Task: estimate the DFT-r2SCAN result for magnesium cobalt phosphide (MgCoP) in #62.
Answer: shear modulus 82.2 GPa, tensile modulus 204 GPa, Poisson's ratio 0.24, mass density 4.87 g/cm^3, bulk modulus −V(∂P/∂V) 132 GPa and universal anisotropy 0.18

Q: What does r2SCAN+U give for BaK2MnO8V2 in #164?
A: The shear modulus is 37.7 GPa, the tensile modulus is 96.4 GPa, the Poisson's ratio is 0.28, the mass density is 4.00 g/cm^3, the bulk modulus −V(∂P/∂V) is 73.1 GPa and the universal anisotropy is 0.24.

Q: What does r2SCAN+rVV10 give for Au2SnBi intermetallic in #59?
A: The shear modulus is 20.9 GPa, the tensile modulus is 58.4 GPa, the Poisson's ratio is 0.39, the mass density is 12.5 g/cm^3, the bulk modulus −V(∂P/∂V) is 92.1 GPa and the universal anisotropy is 1.4.

Q: What does r2SCAN+rVV10 give for C12HNF10 in #5?
A: The shear modulus is 6.7 GPa, the tensile modulus is 17.8 GPa, the Poisson's ratio is 0.33, the mass density is 2.23 g/cm^3, the bulk modulus −V(∂P/∂V) is 17.1 GPa and the universal anisotropy is 4.8.

Q: What does DFT-r2SCAN give for potassium disulfate in #15?
A: The shear modulus is 12.6 GPa, the tensile modulus is 32.7 GPa, the Poisson's ratio is 0.30, the mass density is 2.58 g/cm^3, the bulk modulus −V(∂P/∂V) is 25.5 GPa and the universal anisotropy is 1.8.
When it is measured, the density is 2.512 g/cm³ (monoclinic).

Task: estimate the r2SCAN+U result for Fe2WO6 in Pnnm.
Answer: shear modulus 68.8 GPa, tensile modulus 177 GPa, Poisson's ratio 0.29, mass density 6.37 g/cm^3, bulk modulus −V(∂P/∂V) 125 GPa and universal anisotropy 0.78

Q: What does DFT-r2SCAN give for scandium titanium aluminum carbide (Sc2Ti4Al3C3) in #15?
A: The shear modulus is 100 GPa, the tensile modulus is 238 GPa, the Poisson's ratio is 0.19, the mass density is 3.74 g/cm^3, the bulk modulus −V(∂P/∂V) is 127 GPa and the universal anisotropy is 0.09.

Q: What does DFT-r2SCAN give for MgNiAgIn intermetallic in #216?
A: The shear modulus is 33.7 GPa, the tensile modulus is 90.8 GPa, the Poisson's ratio is 0.35, the mass density is 7.69 g/cm^3, the bulk modulus −V(∂P/∂V) is 99.4 GPa and the universal anisotropy is 3.3.